Compound  Space group  System  Theory  Transverse speed of sound in a polycrystal [km/s]  Elastic Debye temperature [K]
Ba4Hg2AsP3  P1  P1 order with 44% unlike pairs  MACE-MPA-0 (machine-learned potential)  1.750  183.4
triclinic osmium aluminum indium oxide (Os$_2$AlInO$_8$)  #2  -  MACE-MPA-0 (machine-learned potential)  3.096  462.3
tetragonal Ca$_4$MnCu$_5$Ni$_2$As$_8$  #121  -  PET-OMat-S (machine-learned potential)  2.298  293.8
hexagonal Al$_2$SbAs  #187  1/1 SL  PBEsol  2.463  298.9
LaZnGa  Imm2  -  PBEsol  2.463  291.4
monoclinic Sr$_2$As$_2$O$_2$Se$_3$  #12  -  PBEsol  2.305  273.3
monoclinic intermetallic PdPtAg$_{10}$  #12  -  MACE-MPA-0 (machine-learned potential)  1.727  222.7
TbRu₂B₂  I4/mmm, no. 139  -  PBEsol  2.590  353.8